formula, space group, method, result
AlInSb2, No. 115, PET-MAD-S 1.6+D3(BJ) (machine-learned potential), volume of the unit cell 126.4 Å³; number of formula units Z 1
Ag3P6Si3Sn2, No. 217, DFT (r2SCAN), volume of the unit cell 1127 Å³; number of formula units Z 4; volume per atom 20.13 Å³